Computed values

Calculations on WCo3Al2 (No. 123) with r2SCAN meta-GGA yield a shear modulus of 129 GPa, a Young's modulus of 313 GPa, a Poisson ratio of 0.21, a density of 9.53 g/cm³, a hydrostatic bulk modulus of 178 GPa and a universal anisotropy index of 0.59.

Calculations on LaMgPt2P2 (P-3m1) with r2SCAN meta-GGA yield a shear modulus of 30.0 GPa, a Young's modulus of 82.6 GPa, a Poisson ratio of 0.38, a density of 9.03 g/cm³, a hydrostatic bulk modulus of 104 GPa and a universal anisotropy index of 4.3.

Calculations on rocksalt ScBi (No. 225) with r²SCAN+rVV10 yield a shear modulus of 38 GPa and a Young's modulus of 95 GPa.

Calculations on Ti2SbO2 (No. 139) with r2SCAN meta-GGA yield a shear modulus of 53 GPa and a Young's modulus of 137 GPa.

With r2SCAN meta-GGA, we obtain for K2Pt2Ge (C2/c) a shear modulus of 22 GPa and a Young's modulus of 58 GPa.

Calculations on Cu2In2SeS3 (C2) with r2SCAN meta-GGA yield a shear modulus of 26.2 GPa, a Young's modulus of 70.0 GPa, a Poisson ratio of 0.33, a density of 5.02 g/cm³, a hydrostatic bulk modulus of 70.3 GPa and a universal anisotropy index of 1.0.

Experimentally, Mn4SiO7 (welinite) has a density of 4.47 g/cm³. With r²SCAN+U, we obtain for Mn4SiO7 (No. 173) a shear modulus of 55.1 GPa, a Young's modulus of 145 GPa, a Poisson ratio of 0.31, a density of 4.39 g/cm³, a hydrostatic bulk modulus of 127 GPa and a universal anisotropy index of 0.36.

With r2SCAN meta-GGA, we obtain for MoMn4Zn (No. 216) a shear modulus of 83.4 GPa, a Young's modulus of 204 GPa, a Poisson ratio of 0.22, a density of 8.18 g/cm³, a hydrostatic bulk modulus of 123 GPa and a universal anisotropy index of 0.07.

With r²SCAN+rVV10, we obtain for ordered HgTe0.2Se0.8 (No. 156) a shear modulus of 12 GPa and a Young's modulus of 32 GPa.

Calculations on La3ZnO (Cmcm) with r²SCAN+rVV10 yield a shear modulus of 26 GPa and a Young's modulus of 69 GPa.

Calculations on AgAuAl (No. 63) with r2SCAN meta-GGA yield a shear modulus of 28.4 GPa, a Young's modulus of 77.9 GPa, a Poisson ratio of 0.37, a density of 11 g/cm³, a hydrostatic bulk modulus of 98.5 GPa and a universal anisotropy index of 3.1.

With r²SCAN+rVV10, we obtain for CaScBi (P4/nmm) a shear modulus of 31.0 GPa, a Young's modulus of 76.4 GPa, a Poisson ratio of 0.23, a density of 5.74 g/cm³, a hydrostatic bulk modulus of 47.2 GPa and a universal anisotropy index of 0.25.